First-principles data

According to HSE06, a (100) slab of SrRhSn (space group P4/nmm, No. 129) (9.0 Å film) has a calculated E_gap of 0.00 eV. At the r²SCAN level, VNi9Si2 (space group P4/mmm, No. 123) shows a mean Bader charge on vanadium atoms of 1.17 e, a mean Bader charge on nickel atoms of -0.22 e and a mean Bader charge on silicon atoms of 0.41 e. According to DD-RSH-CAM, the H interstitial (H_i) in Mg3HgSe4 (space group P-43m, No. 215) has a transition level ε(+/−) measured from the VBM of 2.46 eV and a transition level ε(+/−) measured down from the CBM of 0.57 eV. According to r²SCAN, Sc4AlC2Bi (space group P-6m2, No. 187) has a cell volume per atom of 18.3 Å³ per atom.